- YbHf$_2$H$_7$ [I4mm, no. 107]: r²SCAN volume-normalized absorption cross section of a small nanosphere in water (400–700 nm) 22 μm²/μm³, volume-normalized absorption cross section of a small nanosphere in water (700–1350 nm) 7.7 μm²/μm³